Simulation summary

Task: estimate the vdW-DF2 result for trigonal RbScSnBr$_{6}$ (P312, #149) (remark: doubtful).
Answer: average electron effective mass 7.67 m_0

Q: What does r2SCAN+rVV10 give for monoclinic MoO$_{2}$(100) on an orthorhombic K$_{2}$PtS$_{2}$(013) substrate?
A: The shortest interatomic distance across the interface is 2.53 Å and the interface dipole is 0.98 eV.

Task: estimate the r2SCAN+U result for monoclinic Li$_{2}$VOF$_{4}$ (Cc, #9).
Answer: E_above_hull 19 meV per atom and mass density 2.95 g/cc

Task: estimate the DFT-HSE06 result for a bismuth self-interstitial in rhombohedral Bi$_{6}$WO$_{12}$ (R$\bar{3}$, #148).
Answer: (3+/1+) defect level above the top of the valence band 2.02 eV, (3+/1+) defect level below the bottom of the conduction band 1.31 eV, (1+/1-) defect level above the top of the valence band 2.36 eV and (1+/1-) defect level below the bottom of the conduction band 0.97 eV

Q: What does DFT-HSE06 give for orthorhombic silver metagermanate (P2$_{1}$2$_{1}$2$_{1}$, #19)?
A: The net magnetic moment μ is 0.00 μ_B/atom.

Q: What does DFT-r2SCAN give for rhombohedral Ba$_{7}$Zr(BO$_{3}$)$_{6}$ (R$\bar{3}$, #148)?
A: The C11 is 87.5 GPa, the C12 is 28.7 GPa, the C13 is 45.1 GPa, the C33 is 125 GPa, the C44 is 31.5 GPa and the C14 is -3.1 GPa.

Q: What does DFT-r2SCAN give for rhombohedral ordered Y$_{2}$Ge$_{0.25}$Si$_{0.75}$Se (R$\bar{3}$m, #166)?
A: The Y 4d projected DOS at the Fermi level (states/eV per Y atom) is 0.15, the Ge 4s projected DOS at the Fermi level (states/eV per Ge atom) is 0.00, the Ge 4p projected DOS at the Fermi level (states/eV per Ge atom) is 0.20, the Si 3p projected DOS at the Fermi level (states/eV per Si atom) is 0.19 and the Se 4p projected DOS at the Fermi level (states/eV per Se atom) is 0.042.

Q: What does r2SCAN+rVV10 give for SnP2Se3S3 (R3) (at 600 K)?
A: The frequency ω at which the normalized cumulative κ$_{L}$ reaches 50% is 32 1/cm and the frequency ω at which the normalized cumulative κ$_{L}$ reaches 90% is 60 1/cm.